Calculated properties

Formula & Space group & Functional & Result & observed \\
\hline
Ca$_{2}$Au$_{8}$Sn & C2/m, #12 & r2SCAN meta-GGA & energy above hull 45 meV/atom; cohesive energy 3.61 eV/atom; states at Fermi level 0.32 per eV per atom; unenhanced Sommerfeld coefficient 8.1 mJ/(mol K²); density 13.05 g/cm³; formation energy with spin-orbit coupling -0.446 eV/atom & - \\
Ba$_{3}$TiBi$_{3}$ & Cmce, #64 & r2SCAN+rVV10 & energy above hull 44 meV/atom; cohesive energy 3.68 eV/atom; states at Fermi level 0.38 per eV per atom; unenhanced Sommerfeld coefficient 6.23 mJ/(mol K²); density 6.32 g/cm³; formation energy with spin-orbit coupling -0.920 eV/atom & - \\
CaAu4Sb2 & Pnma & r2SCAN meta-GGA & energy above hull 76 meV/atom; cohesive energy 3.32 eV/atom; states at Fermi level 0.37 per eV per atom; unenhanced Sommerfeld coefficient 6.16 mJ/(mol K²); density 11.34 g/cm³; formation energy with spin-orbit coupling -0.330 eV/atom & - \\
Ta$_{2}$Nb$_{3}$Ru$_{3}$ & R3m, #160 & r2SCAN meta-GGA & energy above hull 7 meV/atom; cohesive energy 7.10 eV/atom; states at Fermi level 0.36 per eV per atom; unenhanced Sommerfeld coefficient 6.80 mJ/(mol K²); density 12.13 g/cm³; formation energy with spin-orbit coupling -0.338 eV/atom & - \\
LuNi4As2 & P42/mnm & r2SCAN meta-GGA & energy above hull 0.0 meV/atom; cohesive energy 4.72 eV/atom; states at Fermi level 0.64 per eV per atom; unenhanced Sommerfeld coefficient 10.50 mJ/(mol K²); density 9.81 g/cm³ & - \\
GaSbTe2 & R-3m & r2SCAN+rVV10 & energy above hull 136 meV/atom; cohesive energy 2.84 eV/atom; states at Fermi level 0.03 per eV per atom; unenhanced Sommerfeld coefficient 0.32 mJ/(mol K²); density 6.44 g/cm³; formation energy with spin-orbit coupling -0.124 eV/atom & - \\
La$_{2}$Pd$_{4}$ZnSb$_{3}$ & P-4m2, #115 & r2SCAN meta-GGA & energy above hull 28 meV/atom; cohesive energy 4.29 eV/atom; states at Fermi level 0.44 per eV per atom; unenhanced Sommerfeld coefficient 10.4 mJ/(mol K²); density 8.61 g/cm³; formation energy with spin-orbit coupling -0.944 eV/atom & - \\
Bi$_{2}$ReO$_{6}$ & Aea2, #41 & r2SCAN meta-GGA & energy above hull 12 meV/atom; cohesive energy 4.78 eV/atom; states at Fermi level 0.29 per eV per atom; unenhanced Sommerfeld coefficient 6.12 mJ/(mol K²); density 9.72 g/cm³; formation energy with spin-orbit coupling -1.430 eV/atom & - \\
Ca$_{2}$NiRhSn$_{2}$ & Pmc2$_{1}$, #26 & r2SCAN meta-GGA & energy above hull 13 meV/atom; cohesive energy 4.08 eV/atom; states at Fermi level 0.49 per eV per atom; unenhanced Sommerfeld coefficient 6.84 mJ/(mol K²); density 6.21 g/cm³; formation energy with spin-orbit coupling -0.612 eV/atom & - \\
Hf$_{2}$Ti$_{3}$Bi & Fmmm, #69 & r2SCAN meta-GGA & energy above hull 81 meV/atom; cohesive energy 4.89 eV/atom; states at Fermi level 0.84 per eV per atom; unenhanced Sommerfeld coefficient 11.82 mJ/(mol K²); density 9.69 g/cm³; formation energy with spin-orbit coupling -0.030 eV/atom & - \\
Tl$_{7}$Sb$_{2}$ & Im-3m, #229 & r2SCAN+rVV10 & energy above hull 7 meV/atom; cohesive energy 2.48 eV/atom; states at Fermi level 0.39 per eV per atom; unenhanced Sommerfeld coefficient 8.19 mJ/(mol K²); density 10.4 g/cm³; formation energy with spin-orbit coupling -0.005 eV/atom & density = 10.67 g/cm³ (single crystal, X-ray diffraction) \\
Ra2NiTaO6 & Fm-3m & r2SCAN+U & energy above hull 90 meV/atom; states at Fermi level 0.37 per eV per atom; unenhanced Sommerfeld coefficient 8.7 mJ/(mol K²); density 9.44 g/cm³; formation energy with spin-orbit coupling -2.644 eV/atom & - \\
Ag$_{4}$HfF$_{10}$ & I4/m, #87 & r2SCAN meta-GGA & energy above hull 45 meV/atom; cohesive energy 3.95 eV/atom; states at Fermi level 0.38 per eV per atom; unenhanced Sommerfeld coefficient 13.5 mJ/(mol K²); density 6.63 g/cm³; formation energy with spin-orbit coupling -2.174 eV/atom & - \\
Y$_{6}$GeSb$_{2}$Se$_{3}$ & C2/m, #12 & r2SCAN+rVV10 & energy above hull 31 meV/atom; cohesive energy 5.36 eV/atom; states at Fermi level 0.29 per eV per atom; unenhanced Sommerfeld coefficient 8.3 mJ/(mol K²); density 5.77 g/cm³; formation energy with spin-orbit coupling -1.712 eV/atom & - \\
Ti$_{3}$FeAs$_{2}$ & P-4m2, #115 & r2SCAN meta-GGA & energy above hull 45 meV/atom; cohesive energy 4.88 eV/atom; states at Fermi level 0.70 per eV per atom; unenhanced Sommerfeld coefficient 9.90 mJ/(mol K²); density 6.40 g/cm³ & - \\
NdZn$_{5}$ & P6/mmm, #191 & r2SCAN meta-GGA & energy above hull 0.0 meV/atom; states at Fermi level 0.32 per eV per atom; unenhanced Sommerfeld coefficient 4.56 mJ/(mol K²); density 7.57 g/cm³ & - \\